compound & symmetry & method & calculated smallest valence-to-conduction band separation at the same k-point [eV] & measured \\
\hline
LuInS$_{2}$ & R$\bar{3}$m & HSE06 & 2.55 & - \\
SnO2 & C2/m & HSE06 & 3.29 & SnO2 (P42/mnm): band gap 3.5 eV (n-type electrode) \\